Calculated properties

BaPtCuZn [R3m]
functional: AM05
remark: doubtful
average Fermi velocity: 4.769 10⁵ m/s

AlAgZn [P-6m2]
functional: AM05
remark: doubtful
average Fermi velocity: 8.411 10⁵ m/s

TiC [P-6m2]
functional: SCAN
remark: doubtful
average Fermi velocity: 2.479 10⁵ m/s

As1 Au1 Sn1 [P3m1]
functional: r2SCAN+SOC
remark: doubtful
average Fermi velocity: 9.466 10⁵ m/s

Au1 Cd1 Ga1 La1 [F-43m]
functional: GGA-PBEsol
remark: doubtful
average Fermi velocity: 8.395 10⁵ m/s

AuInPd2 [P4/mmm]
functional: HSE
remark: doubtful
average Fermi velocity: 8.272 10⁵ m/s

Sr2PtZn [P4/mmm]
functional: rSCAN
remark: doubtful
average Fermi velocity: 5.699 10⁵ m/s

Ag1 Co1 Cu1 W1 [F-43m]
functional: MGGAC
average Fermi velocity: 3.346 10⁵ m/s
spin polarization near EF: -33.05 %

L1₂-ordered Pt₃Ag, [001] axis strained by +1.6%, remaining dimensions unchanged
functional: LDA
average Fermi velocity: 4.362 10⁵ m/s
strain energy per atom: 3.559 meV/atom
σ (uniaxial, tension positive): 4.650 GPa